Compound  Space group  Method  Result
KHfO3  C2/c  DFT (PBEsol)  volume of the conventional unit cell 653.3 Å³; number of atoms in the cell 40; volume per atom 16.33 Å³
Y2Ru3Cu  R-3m, no. 166  r2SCAN meta-GGA  volume of the conventional unit cell (hexagonal axes, Z = 3) 311.9 Å³
Mg4AgAu  C2/m, no. 12  r2SCAN meta-GGA  volume of the conventional unit cell 227.5 Å³; number of atoms in the cell 12
NiAs-type niobium monosulfide  P6_3/mmc, no. 194  r2SCAN meta-GGA  volume of the conventional unit cell 62.44 Å³; number of formula units Z 2; volume per atom 15.61 Å³
Ag2Au4Zn9  P-3m1, no. 164  r2SCAN meta-GGA  volume of the conventional unit cell (15 atoms) 235.3 Å³; volume per atom 15.69 Å³
D022 tantalum trialuminide  -  DFT (PBEsol)  volume of the conventional unit cell (8 atoms) 124.6 Å³
NdPd3H4  P-4n2  r²SCAN+rVV10  volume of the conventional unit cell (32 atoms) 343.0 Å³; volume per atom 10.72 Å³
GaAlNP  P3m1, no. 156  MACE-MPA-0 (machine-learned potential)  volume of the conventional unit cell (12 atoms) 188.7 Å³
Tl3OI  R-3, no. 148  r²SCAN+rVV10  volume of the conventional unit cell (hexagonal axes, Z = 6) 912.6 Å³
cerium fluorosulfide  P4/nmm, no. 129  DFT (PBE)  volume of the conventional unit cell (6 atoms) 110.9 Å³; volume per atom 18.48 Å³
ordered Cd0.5Mg0.5S0.5Se0.5  P3m1, no. 156  DFT (PBEsol)  volume of the conventional unit cell (12 atoms) 304.3 Å³
Hf6Co4SiGe5  Cm, no. 8  SOGGA  volume of the conventional unit cell 489.3 Å³; number of formula units Z 2